In3PdSr2 (No. 194) was studied in DFT-r2SCAN, where its absorptive part of the interband relative permittivity at 3 eV equals 10 and its absorptive part of the interband relative permittivity at 5 eV equals 5.4.
ReLiO4 (No. 2) was studied in DFT-r2SCAN, where its first-order pressure coefficient of the electronic gap equals -11.4 meV/GPa, its calculated volume deformation potential of the band gap aV equals 0.32 eV, its calculated slope of the minimum direct gap vs. ln(V/V0) equals 0.30 eV and its bulk modulus B equals 28.0 GPa.
CoCrV4 (No. 123) was studied in DFT-r2SCAN (remark: metallic, and in good metals electrons carry most of the heat), where its Pugh ratio (K/G) equals 2.42, its longitudinal speed of sound equals 6.13 km/s, its transverse acoustic velocity equals 3.17 km/s, its Debye velocity equals 3.55 km/s, its Debye temp. equals 454 K and its minimum phonon thermal conductivity equals 1.3 W/mK.
Pb4CaTe5 (No. 87) (temperature: 600, bands: hse06, carriers: holes, doping: 19) was studied in perturbation theory (r2SCAN), where its ε∞ (AMSET input) equals 17.2.
Within r2SCAN+rVV10, NaCsSiAs2 (No. 67) is found to have a G-modulus of 11 GPa and a Young's modulus of 27 GPa.
Within DFT-r2SCAN, the (10-12) surface of Sn2CuCoZr2 (No. 156) is found to have a surface energy γ of 1.6 J/m².
RuCoEuSi2 (No. 119) was studied in optB86b-vdW+U, where its mean density of states in a window of roughly ±0.4 eV centred on EF equals 0.600 states/eV per atom, its electron spin polarization in an energy window around EF equals 19.06 % and its maximum atom-resolved spin moment equals 6.666 Bohr magnetons.
V4As2N (No. 55) was studied in DFT-r2SCAN, where its per-atom electron population of the occupied N(2p) states equals 4.1 and its occupied N 2p band centre relative to EF equals -6.17 eV.